Calculated properties

According to DFT (r2SCAN), triclinic SrLa3Mn3AlSi4B12 [P1, No. 1] has a cell volume of 328.8 Å³ and a number of atoms in the cell of 24.

At the r²SCAN+rVV10 level, Rb3TaS4 [I-43m] shows a unit cell volume (16 atoms) of 505.8 Å³ and a volume per atom of 31.61 Å³.

According to LAK, orthorhombic Ba2YCu3O7 has a volume of the conventional unit cell of 179.7 Å³ and a number of atoms in the cell of 13.

According to DFT (r2SCAN), monoclinic Mg6SSe5 [C2/m, No. 12] has a unit-cell volume of 477.7 Å³ and a number of atoms in the cell of 24.

At the DFT (r2SCAN) level, monoclinic Ag3BiS2Te2 [C2, No. 5] shows a unit cell volume (16 atoms) of 465.8 Å³.

According to r²SCAN+rVV10, Cs3Ag3F13 [P-1] has a conventional cell volume (19 atoms) of 342.0 Å³.

According to DFT-PBE, Nb2AlC MAX phase [P63/mmc, No. 194] has a unit-cell volume (8 atoms) of 117.9 Å³ and a volume per atom of 14.73 Å³.

At the r²SCAN+rVV10 level, orthorhombic CrBrI2 [Cmcm, No. 63] (remark: not the ground state) shows a volume of the unit cell (16 atoms) of 530.0 Å³.

According to optB88-vdW, rhombohedral HfSSe [R3m, No. 160] has a cell volume (hexagonal axes, Z = 3) of 213.6 Å³ and a volume per atom of 23.74 Å³.

At the DFT-PBE level, KCuP [P-6m2] shows a volume of the unit cell (3 atoms) of 69.60 Å³.

According to DFT (r2SCAN), tetragonal Na2TlAlO4 [I-4, No. 82] has a unit cell volume of 228.6 Å³ and a number of formula units Z of 2.

According to DFT (LDA), TaGe [F-43m] has a volume of the unit cell (8 atoms) of 188.0 Å³.

At the PET-MAD-S 1.6 (machine-learned potential) level, orthorhombic PdNiGe2 [Pmn21, No. 31] shows a volume of the unit cell of 118.5 Å³ and a number of formula units Z of 2.

At the DFT (r2SCAN) level, Lu2AgGa3 [P3m1] shows a unit cell volume of 118.3 Å³ and a number of atoms in the cell of 6.

At the PET-OMat-S (machine-learned potential) level, LiBiGe2P4 [I-4] shows a volume of the unit cell of 372.7 Å³, a number of formula units Z of 2 and a volume per atom of 23.30 Å³.

At the DFT (r2SCAN) level, Ir6Zn3Al2Ga [Immm] shows a unit cell volume (Z = 2) of 323.9 Å³.